Computed values

hexagonal VLiTe2 (P6_3/mmc); HSE; volume per atom 21 Å³ per atom